Task: estimate the r²SCAN result for OsCdNa<sub>2</sub>O<sub>6</sub> (space group P2<sub>1</sub>/c).
Answer: calculated direct gap E<sub>g</sub>,dir with spin-orbit coupling included 1.33 eV

Q: What does r²SCAN give for CaTlP<sub>3</sub>O<sub>9</sub> (space group P-6c2)?
A: The calculated direct gap E<sub>g</sub>,dir with spin-orbit coupling included is 4.88 eV.

Q: What does r2SCAN+rVV10 give for ordered TlI<sub>0.5</sub>Br<sub>1.5</sub> (space group Ibam)?
A: The calculated direct gap E<sub>g</sub>,dir with spin-orbit coupling included is 1.93 eV.

Task: estimate the r2SCAN+rVV10 result for Bi<sub>2</sub>LaCs<sub>3</sub>Se<sub>6</sub> (space group C2/m).
Answer: calculated direct gap E<sub>g</sub>,dir with spin-orbit coupling included 1.76 eV

Q: What does r2SCAN+rVV10 give for ZrHgNa<sub>2</sub>Se<sub>4</sub> (space group P2/m)?
A: The calculated direct gap E<sub>g</sub>,dir with spin-orbit coupling included is 0.58 eV.

Task: estimate the r²SCAN result for NaAuO (space group I4/mmm).
Answer: calculated direct gap E<sub>g</sub>,dir with spin-orbit coupling included 1.69 eV

Q: What does r²SCAN give for U<sub>2</sub>PbSrO<sub>8</sub> (space group R-3m)?
A: The calculated direct gap E<sub>g</sub>,dir with spin-orbit coupling included is 1.92 eV.

Task: estimate the r2SCAN+rVV10 result for K2RaSnTe4 (space group I-42m).
Answer: calculated direct gap E<sub>g</sub>,dir with spin-orbit coupling included 1.10 eV

Q: What does r2SCAN+rVV10 give for TaK<sub>2</sub>RbSe<sub>4</sub> (space group I-42m)?
A: The calculated direct gap E<sub>g</sub>,dir with spin-orbit coupling included is 2.22 eV.

Q: What does r2SCAN+rVV10 give for HgZnTe2 (space group Pmc21)?
A: The calculated direct gap E<sub>g</sub>,dir with spin-orbit coupling included is 0.33 eV.

Task: estimate the r2SCAN+rVV10 result for SnZrTe<sub>4</sub> (space group Cmc2<sub>1</sub>).
Answer: calculated direct gap E<sub>g</sub>,dir with spin-orbit coupling included 0.33 eV

Task: estimate the r²SCAN result for Tl6TeO12 (space group R-3).
Answer: calculated direct gap E<sub>g</sub>,dir with spin-orbit coupling included 0.08 eV